formula & symmetry & system & functional & remark & result \\
\hline
manganese rhodium silicide (MnRhSi) & #62 & - & r2SCAN & - & manganese 3d occupation number per atom 5.6; occupied Mn 3d band centre relative to E$_{F}$ -3.08 eV; rhodium 4d occupation number per atom 8.5; occupied Rh 4d band centre relative to E$_{F}$ -3.48 eV; silicon 3p occupation number per atom 3.0; occupied Si 3p band centre relative to E$_{F}$ -4.27 eV \\
YAg2O4 & C2/c & - & r²SCAN and HSE06 & - & total (electronic + ionic) dielectric constant 13.9 \\
a-Ta$_{0.8}$Hf$_{0.13}$Sc$_{0.07}$O$_{x}$ & - & - & r²SCAN+rVV10 & a learned potential made the glass & glass-limit thermal conductivity at 300 K from Cahill's formula 0.76 W/m·K; Cahill–Pohl κ$_{min}$ in the high-temperature limit 0.81 W/m·K; longitudinal sound speed c$_{L}$ 4.09 km s⁻¹; transverse sound velocity v$_{t}$ 2.14 km s⁻¹ \\
La2MgN & R3m & - & r²SCAN+rVV10 & - & volume per atom 26.1 Å^3/atom \\
lanthanum nickel platinum germanide (La$_{2}$NiPt$_{6}$Ge) & #12 & - & r2SCAN & - & real part of the dielectric function at 633 nm -0.51; ε″(633 nm) 26 \\
Ti$_{5}$Cr$_{5}$La$_{9}$CaO$_{30}$ & #1 & - & r²SCAN+U & - & energy above the ground-state hull 17 meV per atom; D$_{calc}$ 6.25 g/cm^3 \\
monoclinic Ra2RuF8 & C2/m, no. 12 & - & r2SCAN & - & largest sphere-integrated spin magnetisation 1.14 μB \\
silver niobium sulfide (Ag$_{3}$NbS$_{4}$) & #215 & Ni$_\text{Nb}$ & r²SCAN+rVV10 with HSE06 band edges & further charges may be stable & ZPL of the conduction-band-to-defect transition (initial charge state 0) 1.54 eV; lattice relaxation energy for electron capture by the 0 charge state 0.12 eV; average phonon energy for electron capture in charge state 0 35 meV; Huang–Rhys factor (lower bound) for electron capture in the 0 charge state 3.6; classical barrier for nonradiative electron capture in the 0 charge state 4.02 eV; peak photon energy emitted if electron capture by the 0 charge state is radiative 1.41 eV \\
Rh-Zn-Pd-Bi compound Rh$_{2}$ZnPdBi$_{8}$ & #139 & - & HSE03 & - & density of states within about 0.4 eV of the Fermi energy 0.308 states/eV per atom \\
silver platinum selenide (Ag$_{2}$Pt$_{3}$Se$_{8}$) & #12 & - & r2SCAN & - & volume per atom 22.9 Å^3/atom \\
rubidium silver mercury selenide (RbAgHgSe$_{2}$) & #12 & - & r²SCAN+rVV10 & - & mean Bader charge on rubidium atoms 0.81 e; mean Bader charge on silver atoms 0.28 e; mean Bader charge on mercury atoms 0.30 e; mean Bader charge on selenium atoms -0.69 e \\
Ca2MnFeO5 & Pnma & - & r²SCAN with spin–orbit coupling & - & orbital moment μ$_{L}$ of Mn for b-axis magnetisation -0.023 μB \\
CoPdHf3Si4 & Cm & - & optB86b-vdW & - & density of states within about 0.2 eV of the Fermi energy 0.491 states/eV per atom \\
yttrium bismuth antimonide (Y$_{3}$Bi$_{2}$Sb) & #164 & - & r²SCAN+rVV10 & - & V$_{zz}$(Bi) 0.32 ×10²¹ V/m²; η of the EFG at Bi 0.00; modulus of the bismuth nuclear quadrupole coupling e²Qq/h 3.29 MHz; Bi NQR frequency ν$_{NQR}$ (highest line) 0.549 MHz; V$_{zz}$(Sb) -0.51 ×10²¹ V/m²; η of the EFG at Sb 0.00 \\
C$_{14}$H$_{13}$N$_{2}$O$_{6}$V & #2 & - & HSE06 & - & calculated direct gap E$_{g}$^dir 2.14 eV; calculated SOC-corrected band gap 2.13 eV \\
sodium copper hafnium sulfide (NaCuHfS$_{3}$) & #63 & - & r2SCAN & - & magnetic moment per atom 0.00 μB/atom \\
niobium rhodium germanide (NbRhGe) & #216 & V$_\text{Nb}$ & r²SCAN with HSE06 band edges & - & transition level ε(-2/-3) measured from the VBM 1.17 eV; transition level ε(-2/-3) measured down from the CBM 0.18 eV \\
C2/c bismuth vanadate (110) with a Fm$\bar{3}$m silver (111) overlayer & - & - & r²SCAN+rVV10 with HSE06 band edges & this method failed a lab check: a barrier's change between two metals on one substrate & n-type barrier height 0.642 eV; p-type barrier height 2.50 eV \\
Ta-Sn compound TaSn$_{2}$ & #70 & calculated at 300 K & r2SCAN & - & phonon frequency at which cumulative κ$_{lat}$ reaches 50% of the total 36 cm-1; phonon frequency at which cumulative κ$_{lat}$ reaches 90% of the total 132 cm-1 \\
YAgO2 & P63/mmc & - & r2SCAN & - & m$_{e}$* (DOS) 0.70 m_0; N$_{C}$ (300 K) 1.5e+19 cm⁻³; energy difference between the first and second conduction bands 1.03 eV; effective hole mass 2.8 m_0; valence-band density-of-states effective mass 16 m_0; effective density of states at the valence band edge at 300 K 1.6e+21 cm⁻³ \\
CaSbO$_{2}$I & #11 & - & r²SCAN with spin–orbit coupling & - & r²SCAN energy gap with spin-orbit interaction 2.90 eV \\
Sc4Ru3Ir & I4/mmm & - & r2SCAN & metallic, and in good metals electrons carry most of the heat & B/G 2.38; P-wave velocity V$_{P}$ 5.38 km s⁻¹; transverse wave speed c$_{T}$ 2.79 km s⁻¹; mean sound velocity v$_{m}$ 3.12 km s⁻¹; Debye temperature T$_{D}$ 367 K; minimum lattice thermal conductivity 0.95 W/m·K \\
P63/mmc BN(0001) on Pnma BaSi2O5(100) & - & - & r²SCAN+rVV10 & - & interfacial work of separation 0.292 J m-2; shortest film–substrate distance 3.11 Å; interface dipole barrier 0.121 eV \\
Sc2PtNiZn4 & Amm2 & - & HISS & - & volume per atom 16.3 Å^3/atom \\
Fe-Pd-Pt compound Fe$_{2}$Pd$_{6}$Pt & #14 & - & r2SCAN & - & V$_{zz}$(Fe) 0.61 ×10²¹ V/m²; η of the EFG at Fe 0.95 \\
aluminum selenide (AlSe) & #225 & using the InSe cell parameters & PBEsol & - & calculated energy gap 0.00 eV \\
calcium bismuth fluoride (CaBi$_{2}$F$_{11}$) & #72 & - & r2SCAN & - & modulus of the bismuth nuclear quadrupole coupling e²Qq/h 244 MHz; Bi NQR frequency ν$_{NQR}$ (highest line) 40.5 MHz \\
silver aluminum tin sulfide (Ag$_{2}$Al$_{2}$SnS$_{6}$) & #12 & - & r2SCAN & - & V$_{zz}$(Ag) -20.9 ×10²¹ V/m²; η of the EFG at Ag 0.01; V$_{zz}$(Al) 0.84 ×10²¹ V/m²; η of the EFG at Al 0.20; modulus of the aluminum nuclear quadrupole coupling e²Qq/h 2.97 MHz; Al NQR frequency ν$_{NQR}$ (highest line) 0.883 MHz \\
holmium erbium actinium oxide (HoErAc$_{2}$O$_{6}$) & #14 & - & r2SCAN & - & electron effective mass m* 0.36 m_0 \\
Li4CdIn3 & Im-3m & - & r²SCAN+rVV10 & - & formation energy from the elements -0.32 eV per atom \\
manganese gallium niobium oxide (MnGaNbO$_{6}$) & #102 & calculated at 600 K & r²SCAN+U & - & lattice heat conductivity 4.4 W/m·K; isotopically pure κ$_{ph}$ 4.5 W/m·K; lattice thermal conductivity κ$_{L}$ for 100 nm grains 3.7 W/m·K; thermal diffusivity of the lattice 1.2 mm²/s; volumetric heat capacity at constant volume 3.68 MJ/(m³ K); anharmonic phonon linewidth as a percentage of phonon frequency (weighted by heat capacity) 5.2 \\
nickel hydride (Ni$_{7}$H$_{8}$) & #225 & - & r2SCAN & - & bulk modulus B 189 GPa \\